{"compound": "MnPt3", "space_group": "Cmmm", "method": "DFT (r2SCAN)", "remark": "metallic, and in good metals electrons carry most of the heat", "bulk-to-shear modulus ratio": 2.78, "speed of longitudinal sound waves [km/s]": 4.35, "speed of sound (transverse waves) [km/s]": 2.15, "mean sound speed [km/s]": 2.41, "θD [K]": 291, "minimum phonon thermal conductivity [W/m·K]": 0.79}
{"compound": "C6H4Cl2CuN2", "space_group": "P2_1/c", "method": "r²SCAN+rVV10", "bulk-to-shear modulus ratio": 2.86, "speed of longitudinal sound waves [km/s]": 3.27, "speed of sound (transverse waves) [km/s]": 1.60, "mean sound speed [km/s]": 1.80, "θD [K]": 227, "minimum phonon thermal conductivity [W/m·K]": 0.65}
{"compound": "CuScOS", "space_group": "R-3m", "method": "DFT (r2SCAN)", "bulk-to-shear modulus ratio": 2.28, "speed of longitudinal sound waves [km/s]": 6.65, "speed of sound (transverse waves) [km/s]": 3.50, "mean sound speed [km/s]": 3.91, "θD [K]": 488, "minimum phonon thermal conductivity [W/m·K]": 1.3}
{"compound": "SrLaO2(O2)", "space_group": "Cm", "method": "DFT (r2SCAN)", "bulk-to-shear modulus ratio": 2.51, "speed of longitudinal sound waves [km/s]": 4.61, "speed of sound (transverse waves) [km/s]": 2.35, "mean sound speed [km/s]": 2.64, "θD [K]": 308, "minimum phonon thermal conductivity [W/m·K]": 0.80}
{"compound": "Ba4Ag3Sn", "space_group": "Pmm2", "method": "DFT (r2SCAN)", "remark": "metallic, and in good metals electrons carry most of the heat", "bulk-to-shear modulus ratio": 2.04, "speed of longitudinal sound waves [km/s]": 2.71, "speed of sound (transverse waves) [km/s]": 1.48, "mean sound speed [km/s]": 1.65, "θD [K]": 146, "minimum phonon thermal conductivity [W/m·K]": 0.28}
{"compound": "Rb2PbBr4", "space_group": "Pbam", "method": "r²SCAN+rVV10", "bulk-to-shear modulus ratio": 2.33, "speed of longitudinal sound waves [km/s]": 2.48, "speed of sound (transverse waves) [km/s]": 1.29, "mean sound speed [km/s]": 1.45, "θD [K]": 128, "minimum phonon thermal conductivity [W/m·K]": 0.25}
{"compound": "Mg2MnTa2O8", "space_group": "C2/c", "method": "r²SCAN+U", "bulk-to-shear modulus ratio": 2.21, "speed of longitudinal sound waves [km/s]": 5.94, "speed of sound (transverse waves) [km/s]": 3.16, "mean sound speed [km/s]": 3.53, "θD [K]": 466, "minimum phonon thermal conductivity [W/m·K]": 1.3}
{"compound": "LiTcO4·3H2O", "space_group": "P6_3mc", "method": "r²SCAN+rVV10", "bulk-to-shear modulus ratio": 1.63, "speed of longitudinal sound waves [km/s]": 4.42, "speed of sound (transverse waves) [km/s]": 2.56, "mean sound speed [km/s]": 2.84, "θD [K]": 403, "minimum phonon thermal conductivity [W/m·K]": 1.2}